Computed values

compound; symmetry; case; functional; minimum anti-site pair energy [eV]
ordered GaAs0.75P0.25; P-43m; elements: metals; r2SCANh; 2.91